Calculated properties

Calculations on tetragonal Ti2MoNi9 [P4/mmm, no. 123] with r2SCAN+rVV10 yield a near-Fermi-level density of states (DOS, window half-width ≈ 0.4 eV) of 1.051 states/eV per atom.

Calculations on trigonal HfMo2O8 [P-31c, no. 163] with HSE06 hybrid DFT yield a theoretical single-layer band gap of 5.16 eV.

With DFT (PBEsol), we obtain for Cu4ZnAl [C2/m] (+1.5% biaxial strain in the (100) plane) (remark: without LO-TO splitting) a top zone-centre optical mode of 299 cm⁻¹.

Calculations on rhombohedral CsLuSe2 [R-3m, no. 166] with r2SCAN+rVV10 yield an average Cs vibrational frequency ωav of 64 cm⁻¹, an average Lu vibrational frequency ωav of 98 cm⁻¹ and an average Se vibrational frequency ωav of 136 cm⁻¹.

With r2SCAN meta-GGA, we obtain for tetragonal Hf2Pd2In [P4/mbm, no. 127] an unscreened plasma frequency of 3.95 eV, a root-mean-square Fermi velocity of 4.86 ×10⁵ m/s, a ρ·λ of 16.5 ×10⁻¹⁶ Ω m², a lowest Drude plasma frequency of 2.53 eV, a ħω_p (max) of 5.84 eV and a product of resistivity and electron mean free path along the most favourable axis of 8.22 ×10⁻¹⁶ Ω m².

Calculations on beta-oxygen (O) (pressurized to 1 GPa) with TASK yield a maximum local spin moment of 0.670 Bohr magnetons.

Calculations on Ba2Cd(HPO4)2(H2PO4)2 [P21/c] with r2SCAN shifted to the HSE06 gap yield a long-wavelength refractive index of 1.63, an optical permittivity ε_opt of 2.64, a real part of the complex refractive index at 589 nm of 1.64, a long-wavelength Δn of 0.035, a birefringence at 589 nm of 0.036 and an Abbe's number of 77.

With MACE-MPA-0 (machine-learned potential), we obtain for cubic Y2Si2O7 [Fd-3m, no. 227] a longitudinal sound speed in the polycrystalline material of 8.739 km/s, an aggregate shear-wave velocity VS of 4.868 km/s and a ΘD (elastic) of 738.9 K.

With r2SCAN+U+rVV10, we obtain for népouite (Ni3Si2O5(OH)4) [P31m, no. 157] a calculated density of 3.63 g/cm3 and a ΔE vs. competing phases of -8 meV atom⁻¹.

With r2SCAN+rVV10, we obtain for Cs3ThPu2Se6 [C2/m] a Fermi-level DOS including spin-orbit effects of 0.82 per eV per atom.

With r2SCAN+rVV10, we obtain for PbTi3O7 (001) [P21/m] on Al6Ge5 (11-20) [R-3c] an ideal work of separation of 1.54 J/m2, a shortest film–substrate distance of 1.73 angstrom and a dipole potential step across the interface of -0.718 eV.

With r2SCAN with spin–orbit coupling, we obtain for CB electrons in hexagonal LiN3·H2O [P63/mcm, no. 193] a Seebeck coefficient α for a doping density of 1e+18/cm³ at 900 K of -699 μV/K, a Seebeck coefficient α for a doping density of 1e+19/cm³ at 900 K of -501 μV/K, a Seebeck coefficient α for a doping density of 1e+20/cm³ at 900 K of -304 μV/K and a Seebeck coefficient α for a doping density of 1e+21/cm³ at 900 K of -116 μV/K.